First-principles data

## BaAgAsO4 [Cmcm]
r2SCAN results
unit-cell volume (28 atoms): 471.3 Å³

## In4N3P [Cm]
PBEsol results
unit-cell volume: 280.7 Å³
number of formula units Z: 2